Simulation summary

formula & symmetry & case & method & remark & result \\
\hline
Y$_3$MgAg$_4$ & #123 & - & r²SCAN & - & energy above the convex hull 34 meV per atom; cohesion energy 3.47 eV per atom; N(E$_F$) 0.67 per eV per atom; Sommerfeld constant without mass enhancement 12.56 mJ/(mol K²); crystal density 6.65 g/cm^3 \\
Ba$_3$Rh$_7$In$_2$ & #166 & - & r²SCAN & - & energy above the convex hull 0.0 meV per atom; cohesion energy 4.41 eV per atom; N(E$_F$) 0.36 per eV per atom; Sommerfeld constant without mass enhancement 10.3 mJ/(mol K²); crystal density 9.27 g/cm^3 \\
YSc$_2$N$_3$ & #164 & - & r²SCAN & - & vibrational entropy at 50 K 2.4 J/(mol K); vibrational entropy at 100 K 17.4 J/(mol K); vibrational entropy at 200 K 63.0 J/(mol K); vibrational entropy at 298 K 105.0 J/(mol K); vibrational entropy at 600 K 196.8 J/(mol K); vibrational entropy at 1000 K 270.0 J/(mol K) \\
RhZn$_7$ & #225 & - & r²SCAN & - & energy above the convex hull 45 meV per atom; cohesion energy 2.15 eV per atom; N(E$_F$) 0.31 per eV per atom; Sommerfeld constant without mass enhancement 5.84 mJ/(mol K²); crystal density 8.49 g/cm^3 \\
Ru$_2$Ni$_3$Al$_3$Si$_2$ & #38 & (001) biaxial strain, ε = +2% & PBEsol+DMFT & - & electronic heat capacity coefficient 7.29 mJ/(mol K²) \\
amorphous Co-P alloy (17 at.% P, balance Co) & - & - & r²SCAN & a learned potential made the glass & vibrational entropy S$_{vib}$ at room temperature 3.42 k_B per atom; zero-point energy 39.7 meV per atom \\
CoCu$_3$Pt$_4$ & #123 & - & PBEsol+DMFT & - & electronic heat capacity coefficient 74.152 mJ/(mol K²) \\
CePdIn5 & P4/mmm & - & r²SCAN & - & energy above the convex hull 0.0 meV per atom; cohesion energy 3.42 eV per atom; N(E$_F$) 0.54 per eV per atom; Sommerfeld constant without mass enhancement 8.89 mJ/(mol K²); crystal density 8.08 g/cm^3 \\
BaMg$_4$Zn & #51 & - & r²SCAN & - & energy above the convex hull 19 meV per atom; cohesion energy 1.83 eV per atom; N(E$_F$) 0.50 per eV per atom; Sommerfeld constant without mass enhancement 7.08 mJ/(mol K²); crystal density 3.05 g/cm^3 \\
Ca$_2$PdCu$_3$Sb$_4$ & #115 & - & r²SCAN & - & energy above the convex hull 82 meV per atom; cohesion energy 3.51 eV per atom; N(E$_F$) 0.35 per eV per atom; Sommerfeld constant without mass enhancement 8.1 mJ/(mol K²); crystal density 6.58 g/cm^3; SOC-corrected formation energy -0.493 eV per atom \\
CaIrSi$_2$ & #63 & - & r²SCAN & - & energy above the convex hull 19 meV per atom; cohesion energy 5.44 eV per atom; N(E$_F$) 0.39 per eV per atom; Sommerfeld constant without mass enhancement 3.68 mJ/(mol K²); crystal density 6.55 g/cm^3; SOC-corrected formation energy -0.792 eV per atom \\
KGdAu$_2$Sb$_2$ & #164 & - & r2SCAN+rVV10 & - & energy above the convex hull 0.0 meV per atom; cohesion energy 3.84 eV per atom; N(E$_F$) 0.15 per eV per atom; Sommerfeld constant without mass enhancement 2.10 mJ/(mol K²); crystal density 8.32 g/cm^3; SOC-corrected formation energy -0.776 eV per atom \\